## orthorhombic ordered GaP$_{0.8}$Sb$_{0.2}$ [Imm2]
DFT-PBE results
conventional cell volume (20 atoms): 448.6 Å³